{"compound": "Zr2WGe2", "space_group": "P4/mbm", "method": "DFT-r2SCAN", "formation enthalpy [eV per atom]": -0.6}
{"compound": "Ta2OsAl3", "space_group": "P63/mmc", "method": "DFT-r2SCAN", "modulus of rigidity (G) [GPa]": 116, "tensile modulus [GPa]": 292}